compound  space group  theory  remark  magnetic moment per formula unit [μB]
CrMoSe₂S₂  P6̄m2  r²SCAN+rVV10  -  0.00
Na₃LiRe₄O₁₆  P1̄  HSE06  -  0.00
LiV₄Cd₃O₁₂  R3̄  r2SCAN  another spin order may be lower  3.0
RbLaCuO3  C2/m  r2SCAN  -  0.00
LiMnSb  F4̄3m  r2SCAN  -  0.00
RbNi3(CO3)4  R32  r²SCAN+U  -  5.0
CaCu₂O₂  Pnma  r²SCAN+U  -  0.00
GdAlGeH  P3m1  r2SCAN  -  0.00
Li₂LaCu₄  I4/mmm  r2SCAN  -  0.00
LiTaMoO₆  P2₁/c  r2SCAN  -  0.00
NbRuGe  Ima2  r2SCAN  -  0.00
Sc2SbTe  P63/mmc  r2SCAN  -  0.00
Mo₃C  R3̄c  r2SCAN  -  0.00
AgInW₂O₈ (silver indium tungstate)  P2/c  r²SCAN+rVV10  -  0.00
Ba₄Fe₃HfO₁₂  Cm  HSE06  -  0.00
Sr9Ge2S8  P2  r2SCAN  -  0.00
Mn₂CrO₆  C2/m  r²SCAN+rVV10  -  2.00
Ti₂W₂C₃  R3̄m  r2SCAN  -  0.00
PtBiSb  P213  PBEsol  -  0.00
La2TiInO6  R-3  WC+U  another spin order may be lower  1.0
ZrV₂O₇ (zirconium vanadate)  Pa3̄  HSE06  -  0.00
TmAu  Cmcm  PBEsol  4f moments left out  0.00
Li₆Co₃I₁₄  P1̄  r2SCAN  -  0.00
perovskite gadolinium chromite  -  r2SCAN  the magnetic order is undecided  0.00